Cr3Ni2N in P4132 by DFT-r2SCAN => total spin moment 0.00 μB per formula unit
BiI3 in No. 162 by r²SCAN+rVV10 => total spin moment 0.00 μB per formula unit
bilayer Ruddlesden–Popper La3Ni2O7 in No. 63 by DFT-r2SCAN => total spin moment 0.00 μB per formula unit
Ca4Co3Ir3Pb2 in No. 166 by DFT-r2SCAN (remark: another spin order may be lower) => total spin moment 4.61 μB per formula unit